With r2SCAN+rVV10, we obtain for SnSb (tin antimonide) (I4mm) a resistivity–mean free path product along the worst axis of 68.3 ×10⁻¹⁶ Ω m².

Calculations on CrFeRuAl (Imm2) with DFT-r2SCAN yield a first-neighbor distance r(Cr–Fe) of 2.50 angstrom, a first-neighbor distance r(Cr–Ru) of 2.54 angstrom and a first-neighbor distance r(Ru–Al) of 2.55 angstrom.

Calculations on zircon-type ytterbium orthovanadate (for T = 300 K) with DFT-r2SCAN yield a frequency ω at which the normalized cumulative κ_L of 100 nm grains reaches 50% of 78 cm^-1 and a frequency ω at which the normalized cumulative κ_L of 100 nm grains reaches 90% of 305 cm^-1.

Calculations on Mn3Co4Ge6 (Cmm2) with r2SCAN+DMFT at 600 K with a fixed double counting yield a minimum of the magnetic-ion character at the VBM and at the CBM (DMFT, 0 if gapless or if the gap is set by a wide band) of 0.00 % and a DMFT lasting moment m averaged over the Mn sites of 2.48 μB.

Calculations on LaIr2SnAs (P4/nmm) with DFT-r2SCAN yield a position of the reflectivity dip of 560 nm and a reflectance at the dip minimum of 40 %.

Calculations on CaZn9In2 (R-3m) with DFT-r2SCAN yield a resistivity–mean free path product along the worst axis of 14.8 ×10⁻¹⁶ Ω m².

Calculations on Mg2Pt5B (I4mm) with DFT-r2SCAN yield a resistivity ρ at 300 K of 14.0 μΩ·cm.

With r2SCAN+U, we obtain for CsTiP2O7 (P21/c) a magnetisation μ_0M of 0.072 T.

Calculations on SrBAsO5 (P3121) with DFT-HSE06 yield a calculated bandgap of 5.52 eV.

With r2SCAN+rVV10, we obtain for Y2Ag3GeTe6 (C2/m) an Ag 4d orbital occupancy per atom of 9.9, an Ag 4d-band center vs. E_F (occupied states) of -4.00 eV, an Y 4d orbital occupancy per atom of 1.9, a Ge 4s orbital occupancy per atom of 1.8, a Ge 4s-band center vs. E_F (occupied states) of -7.37 eV and a Ge 4p orbital occupancy per atom of 2.1.

With r2SCAN+rVV10, we obtain for C10H17NO3 (P21) an avg. Bader charge (C) of 0.41 e, an avg. Bader charge (H) of 0.04 e, an avg. Bader charge (O) of -1.16 e and an avg. Bader charge (N) of -1.24 e.

Calculations on MgPd5Pt6 (Immm) with DFT-r2SCAN yield an interband contribution to ε_2 at 3 eV of 11 and an interband contribution to ε_2 at 5 eV of 4.3.